1. niobium trisulfide-I, Nb interstitial (Nb<sub>i</sub>): the study of a defect in HSE06 (with r2SCAN+rVV10's lattice and size correction) depth of the defect donor level from the conduction band edge (HSE06 hybrid functional) 0.60 eV, acceptor transition level of the defect above the valence band maximum (HSE06) 0.54 eV, HSE06 energy separation between the deepest defect level and the nearest band edge 0.54 eV
2. Cd2GeS4 [I-4], S vacancy: the study of a defect in HSE06 (on r2SCAN's structures) depth of the defect donor level from the conduction band edge (HSE06 hybrid functional) 1.68 eV, acceptor transition level of the defect above the valence band maximum (HSE06) 2.62 eV, ΔE between deepest V<sub>anion</sub> level and nearest band edge (HSE06) 1.13 eV
3. orthorhombic HfCa<sub>2</sub>O<sub>4</sub> [Pmc2<sub>1</sub>], vacancy on the O sublattice (VO): the study of a defect in HSE06 (with r2SCAN's lattice and size correction) depth of the defect donor level from the conduction band edge (HSE06 hybrid functional) 1.85 eV, HSE06 energy separation between the deepest defect level and the nearest band edge 2.65 eV